compound & system & theory & remark & ΔΦ$_{Bn}$ (doped − undoped) [eV] \\
\hline
B substituting for Si at the NiSi(001)/Si(001) interface & 0.56×10¹⁴ atoms/cm² & r²SCAN & another sort of site lies lower; an idealized interface; this method failed its lab check & 0.00 \\